First-principles data

1. In2AlPAs2 (space group Pm), +1% uniaxial strain along [001]: HSE06 calculated band gap 1.02 eV
2. orthorhombic GaIn<sub>5</sub>P<sub>4</sub>Sb<sub>2</sub> (space group C222, No. 21), +0.5% uniaxial strain along [010]: B1WC calculated band gap 0.58 eV
3. tetragonal PaCl<sub>4</sub> (space group I4<sub>1</sub>/amd, No. 141), (1 1 0) face, 8.8 Å film: LDA+SOC (remark: doubtful) calculated band gap 0.00 eV
4. orthorhombic CeBr<sub>2</sub>Cl (space group Cmcm, No. 63): HSE06 calculated band gap 4.21 eV
5. trigonal B<sub>3</sub>P<sub>2</sub>Sb (space group P3m1, No. 156), +1.5% biaxial strain in the (0001) plane, other dimensions held: HSE06 calculated band gap 0.99 eV
6. orthorhombic Th<sub>2</sub>S<sub>3</sub> (space group Pnma, No. 62): PBEsol calculated band gap 0.00 eV
7. orthorhombic C<sub>2</sub>H<sub>6</sub>Cl<sub>5</sub>TaTe (space group Cmc2<sub>1</sub>, No. 36), +1.8% shear strain between [010] and [001]: HSE06+D3 calculated band gap 2.81 eV
8. orthorhombic AuAsS (space group Pca2<sub>1</sub>, No. 29): HSE06 calculated band gap 0.72 eV
9. monoclinic Sn<sub>3</sub>CuSc<sub>3</sub> (space group C2/m, No. 12): r2SCAN calculated band gap 0.00 eV
10. monoclinic V<sub>2</sub>SrO<sub>6</sub> (space group C2/m, No. 12): HSE06 calculated band gap 4.00 eV
11. orthorhombic SnNi<sub>2</sub>La (space group Pnma, No. 62): r2SCAN calculated band gap 0.00 eV
12. MgAs2O6 (space group P-31m): PBEsol calculated band gap 3.02 eV
13. orthorhombic Fr<sub>4</sub>BrCl<sub>3</sub> (space group Cmmm, No. 65): HSE06 calculated band gap 5.27 eV
14. orthorhombic SnZrSe<sub>3</sub>S (space group Pmn2<sub>1</sub>, No. 31): HSE06 calculated band gap 0.24 eV
15. triclinic Al<sub>2</sub>Ag<sub>2</sub>STe<sub>3</sub> (space group P1, No. 1), P1 order with 50% unlike pairs: mBJ calculated band gap 2.12 eV
16. Zn5Ga (space group Cmmm): r2SCAN calculated band gap 0.00 eV
17. monoclinic Tl<sub>2</sub>RbBr<sub>4</sub> (space group P2/m, No. 10): HSE06 calculated band gap 0.58 eV
18. monoclinic CdPbSrO<sub>4</sub> (space group P2/m, No. 10): r2SCAN calculated band gap 1.32 eV
19. rhombohedral PtCo<sub>6</sub>TiHf<sub>6</sub>CaSb<sub>7</sub>As (space group R3m, No. 160): HSE06 calculated band gap 0.42 eV
20. orthorhombic CrNiMg<sub>14</sub>O<sub>16</sub> (space group Pmmm, No. 47): HSE06 calculated band gap 2.50 eV
21. rhombohedral Sc<sub>8</sub>CAs<sub>3</sub>S<sub>3</sub> (space group R-3m, No. 166): r2SCAN calculated band gap 0.00 eV
22. TiZr2Si2 (space group P4/mbm): PBEsol calculated band gap 0.00 eV
23. wulfenite (PbMoO4) (space group I41/a), on the r2SCAN structure: DD-r2SCANH with spin-orbit coupling calculated band gap 4.22 eV
24. monoclinic Pt<sub>2</sub>Ni<sub>3</sub>B<sub>2</sub> (space group C2/m, No. 12): r2SCAN calculated band gap 0.00 eV